Computed values

[r²SCAN+U] rhombohedral FeBa3NaO6 in R-3c: energy above hull = 0.0 meV/atom, density = 5.73 g/cm³
[DFT (r2SCAN)] double perovskite OsYbBa2O6: energy above hull = 0.0 meV/atom, cohesive energy = 5.81 eV/atom, density = 8.46 g/cm³, formation energy with spin-orbit coupling = -2.696 eV/atom
[DFT (r2SCAN)] monoclinic NbAm2KO6 in C2/m: energy above hull = 0.0 meV/atom, cohesive energy = 5.91 eV/atom, density = 7.96 g/cm³, formation energy with spin-orbit coupling = -3.048 eV/atom
[r²SCAN+U] cubic Pu3PdK4O12 in Im-3m: energy above hull = 69 meV/atom, density = 6.65 g/cm³